Formula & Space group & Case & Theory & Remark & Result \\
\hline
Rb2CuTaSe4 & Fddd & N_Se & r2SCAN+rVV10 with HSE06 band edges & further charges may be stable & no. of unpaired electrons for defect charge 0 1; no. of unpaired electrons for defect charge -1 0.00 \\
silver selenite & P21/c & V_Ag, on the 4e position, fractional coordinates 0.22, 0.75, 0.1 & r2SCAN with HSE06 band edges & further charges may be stable & no. of unpaired electrons for defect charge 0 1; no. of unpaired electrons for defect charge -1 0.00 \\
CaGeO3 wollastonite & P-1 & interstitial H & r2SCAN with HSE06 band edges & - & no. of unpaired electrons for defect charge +1 0.00; no. of unpaired electrons for defect charge 0 1; no. of unpaired electrons for defect charge -1 0.00 \\
AgHg2AlS4 & I-42m & Ag_Hg & r2SCAN with HSE06 band edges & - & no. of unpaired electrons for defect charge +2 1; no. of unpaired electrons for defect charge +1 0.00; no. of unpaired electrons for defect charge -1 0.00 \\
cubic ruthenium diselenide & - & V_Ru & r2SCAN with HSE06 band edges & further charges may be stable & no. of unpaired electrons for defect charge +4 0.00; no. of unpaired electrons for defect charge 0 0.00; no. of unpaired electrons for defect charge -1 1; no. of unpaired electrons for defect charge -2 0.00 \\
AgIn5S8 & F-43m & Mn on In's site, site 16e at 0.63 0.63 0.63 & r2SCAN with HSE06 band edges & - & no. of unpaired electrons for defect charge +1 3; no. of unpaired electrons for defect charge 0 4 \\
K3Ag3As2 & R-3m & V_Ag & r2SCAN+rVV10 with HSE06 band edges & - & no. of unpaired electrons for defect charge +1 0.00; no. of unpaired electrons for defect charge 0 1; no. of unpaired electrons for defect charge -1 0.00 \\
BiIn3S4 & Cc & Ni_Bi & r2SCAN+rVV10 with HSE06 band edges & - & no. of unpaired electrons for defect charge +3 0.00; no. of unpaired electrons for defect charge +2 1; no. of unpaired electrons for defect charge +1 0.00 \\
B-type scandium oxide & - & Zr_Sc, 4i position, fractional coordinates 0.14, 0, 0.49 & r2SCAN with HSE06 band edges & further charges may be stable & no. of unpaired electrons for defect charge +1 0.00; no. of unpaired electrons for defect charge 0 1 \\
sinoite (disilicon dinitride oxide) & - & Zn_Si & r2SCAN with HSE06 band edges & - & no. of unpaired electrons for defect charge -1 1; no. of unpaired electrons for defect charge -2 0.00 \\
orthorhombic silicon diphosphide & Pbam & V_Si, 4h site at (0.19, 0.77, 0.5) & r2SCAN+rVV10 with HSE06 band edges & - & no. of unpaired electrons for defect charge +1 1; no. of unpaired electrons for defect charge 0 0.00; no. of unpaired electrons for defect charge -1 1; no. of unpaired electrons for defect charge -2 0.00 \\
LiGeBO4 & I-4 & Al_Ge & r2SCAN with HSE06 band edges & further charges may be stable & no. of unpaired electrons for defect charge 0 1; no. of unpaired electrons for defect charge -1 0.00 \\
chalcopyrite GaAlAs2 & - & As_i & r2SCAN with HSE06 band edges & - & no. of unpaired electrons for defect charge +1 0.00; no. of unpaired electrons for defect charge 0 1; no. of unpaired electrons for defect charge -1 0.00 \\
copper(I) dicyanamide & Cmcm & V_Cu & r2SCAN+rVV10 with HSE06 band edges & - & no. of unpaired electrons for defect charge +1 2; no. of unpaired electrons for defect charge 0 1; no. of unpaired electrons for defect charge -1 0.00 \\
Cu2MgGeTe4 & I-42m & Ge_Mg & r2SCAN+rVV10 with HSE06 band edges & further charges may be stable & no. of unpaired electrons for defect charge +2 0.00; no. of unpaired electrons for defect charge +1 1; no. of unpaired electrons for defect charge 0 0.00 \\
Al4C2SeS & I-4 & N_S & r2SCAN with HSE06 band edges & further charges may be stable & no. of unpaired electrons for defect charge 0 1; no. of unpaired electrons for defect charge -1 0.00 \\